{"formula": "K2Pu2O7", "sg": "C2/c", "xc": "r2SCAN meta-GGA", "volume [Å³/atom]": 16.5}
{"formula": "MAX-phase Mo2GaC", "experiment": "density 8.79 g/cm³ (theoretical density from lattice parameters)", "xc": "DFT (PBEsol)", "density [g/cm³]": 8.73, "energy above competing phases [meV/atom]": 17, "states at Fermi level [per eV per atom]": 0.56}
{"formula": "Ti3Cu4Si2", "sg": "P-62m", "xc": "r2SCAN meta-GGA", "plasma frequency [eV]": 1.97, "rms Fermi velocity [×10⁵ m/s]": 2.03, "resistivity times mean free path [×10⁻¹⁶ Ω m²]": 27.7, "lowest plasma frequency [eV]": 1.93, "highest plasma frequency [eV]": 2.06, "resistivity times mean free path along best axis [×10⁻¹⁶ Ω m²]": 26.5}
{"formula": "Co3Ni", "sg": "I4/mmm", "xc": "r2SCAN meta-GGA", "formation energy [eV/atom]": -0.01}
{"formula": "Cs2SrPbBr6", "sg": "P4/mmm", "xc": "r2SCAN+rVV10", "band centre from the valence band top (filled shells, Br 4p) [eV]": -2.18}
{"formula": "SnS", "sg": "Cmcm", "experiment": "SnS (Pnma): electron mass 0.45 m_e (density-of-states, approximate); SnS (orthorhombic, Pnma): electron mass 0.45 m_e (density-of-states)", "xc": "r2SCAN+rVV10", "electron mass (along a) [m_e]": 0.35, "electron mass (along b) [m_e]": 0.35, "electron mass (along c) [m_e]": 0.88}
{"formula": "TlBa3I2", "sg": "Immm", "xc": "r2SCAN+rVV10", "absorption of a small sphere in water (400 to 700 nm) [μm²/μm³]": 25, "absorption of a small sphere in water (700 to 1350 nm) [μm²/μm³]": 12}
{"formula": "Au5Sn", "sg": "R32", "experiment": "density 17.08 g/cm³ (ζ', hcp)", "xc": "DFT (PBEsol)", "density [g/cm³]": 17.08, "energy above competing phases [meV/atom]": 9, "states at Fermi level [per eV per atom]": 0.29}
{"formula": "ordered Ba1.5Sr0.5Si", "sg": "Pmc21", "case": "conduction electrons", "xc": "r2SCAN+SOC", "remark": "The undoped crystal's own electrons and holes change the coefficient by 10 μV/K or more up to 10¹⁸ per cm³ at 600 K and up to 10¹⁹ at 900 K, and the second set's often at heavier doping and lower temperature too. Those values hang on the gap, and on giving electrons and holes the same relaxation time. r2SCAN usually makes a gap too narrow. HSE06 gives these bands a gap of 0.60 eV", "Seebeck coefficient at 600 K (doping 1e+18 per cm³) [μV/K]": -250, "Seebeck coefficient at 600 K (doping 1e+19 per cm³) [μV/K]": -320, "Seebeck coefficient at 600 K (doping 1e+20 per cm³) [μV/K]": -156, "Seebeck coefficient at 600 K (doping 1e+21 per cm³) [μV/K]": -68}
{"formula": "MgZrBi", "sg": "P4/nmm", "xc": "r2SCAN meta-GGA", "shear modulus [GPa]": 37.4, "Young's modulus [GPa]": 94.6, "Poisson ratio": 0.26, "density [g/cm³]": 7.35, "hydrostatic bulk modulus [GPa]": 66.4, "universal anisotropy index": 0.34}
{"formula": "B2GaAl2N5", "sg": "I-4m2", "xc": "PET-OMAD-S+D3(BJ) (machine-learned potential)", "volume [Å³/atom]": 8.5}
{"formula": "TiMnAu4", "sg": "P4/mmm", "xc": "r2SCAN meta-GGA", "log moment slope with log volume": 0.67, "hydrostatic bulk modulus [GPa]": 143}
{"formula": "Cd2GeP4", "sg": "Pnma", "xc": "r2SCAN meta-GGA", "rms displacement along one axis at 298 K (Cd) [Å]": 0.117, "rms displacement along one axis at 298 K (Ge) [Å]": 0.090, "rms displacement along one axis at 298 K (P) [Å]": 0.094}
{"formula": "TaCo2B(011) slab", "sg": "P21/c", "case": "B termination above Co", "xc": "r2SCAN meta-GGA", "outer atoms move out from slab middle (B) [Å]": -0.21}
{"formula": "MnAgZnIn", "sg": "P4mm", "xc": "HSE06 hybrid DFT", "remark": "doubtful", "density of states within about 0.2 eV of the Fermi level [states/eV per atom]": 0.272}
{"formula": "Y3ONTe2", "sg": "Pnma", "xc": "r2SCAN meta-GGA", "rms displacement at 298 K (N, a) [Å]": 0.092, "rms displacement at 298 K (N, b) [Å]": 0.082, "rms displacement at 298 K (N, c) [Å]": 0.080, "rms displacement at 298 K (Te, a) [Å]": 0.089, "rms displacement at 298 K (Te, b) [Å]": 0.095, "rms displacement at 298 K (Te, c) [Å]": 0.105}
{"formula": "LaSbO4", "sg": "I41/a", "xc": "rMS-RPBEl", "volume [Å³/atom]": 14.8}
{"formula": "C12H6N2O2S2", "sg": "P21/c", "xc": "HSE06 hybrid DFT", "theoretical band gap [eV]": 1.61}
{"formula": "Ni6Zn2Ge", "sg": "P-62m", "xc": "PET-OMat-S (machine-learned potential)", "elastic constant C44 [GPa]": 50.91, "Poisson's ratio (Hill average)": 0.344, "longitudinal speed of sound in a polycrystal [km/s]": 5.273, "transverse speed of sound in a polycrystal [km/s]": 2.574, "elastic Debye temperature [K]": 378.7}
{"formula": "LaRhPtAl5", "sg": "Imm2", "xc": "r2SCAN meta-GGA", "volume [Å³/atom]": 18.5}
{"formula": "Si3S4", "sg": "Cmmm", "xc": "r2SCAN+rVV10", "formation energy [eV/atom]": -0.33}
{"formula": "Mg2ZrNi9", "sg": "R-3m", "xc": "r2SCAN meta-GGA", "states at the Fermi level [per eV per atom]": 0.75}
{"formula": "RbCeBeSe3", "sg": "P21/m", "xc": "r2SCAN+rVV10", "nearest neighbours (Be–Se) [Å]": 2.18, "nearest neighbours (Ce–Se) [Å]": 2.93, "nearest neighbours (Rb–Se) [Å]": 3.43}
{"formula": "Ni2(O3)(SO4)", "sg": "Pmn21", "xc": "r2SCAN+U", "Curie Weiss temperature [K]": -43}
{"formula": "C6H6BrClKNO3S", "sg": "P21/c", "xc": "HSE06 hybrid DFT", "theoretical band gap [eV]": 4.19}
{"formula": "CaCr2P2", "sg": "I4/mmm", "xc": "r2SCAN meta-GGA", "volume [Å³/atom]": 17.3}
{"formula": "ErNiGa4", "sg": "Cmcm", "xc": "r2SCAN meta-GGA", "volume [Å³/atom]": 16.5}
{"formula": "MnPdCu6", "sg": "P-6m2", "xc": "r2SCAN meta-GGA", "electrons per atom (filled shells, Mn 3d)": 5.5, "band centre from the Fermi level (filled shells, Mn 3d) [eV]": -3.53, "electrons per atom (filled shells, Pd 4d)": 9.5, "band centre from the Fermi level (filled shells, Pd 4d) [eV]": -3.20, "electrons per atom (filled shells, Cu 3d)": 9.8, "band centre from the Fermi level (filled shells, Cu 3d) [eV]": -2.98}
{"formula": "Cu2AlS3", "sg": "Cc", "xc": "r2SCAN meta-GGA", "bulk modulus [GPa]": 87}
{"formula": "K4PuO5", "sg": "P-1", "xc": "r2SCAN meta-GGA", "volume [Å³/atom]": 17.7}
{"formula": "ScZr2Ru5B2", "sg": "P4/mbm", "case": "Ru-99 Mossbauer data", "xc": "r2SCAN meta-GGA", "mean isomer shift against Ru metal [mm/s]": -0.17}
{"formula": "Ba8Hf3Ta4O24(101) slab", "sg": "I4/mmm", "xc": "r2SCAN meta-GGA", "surface energy [J/m2]": 1.06}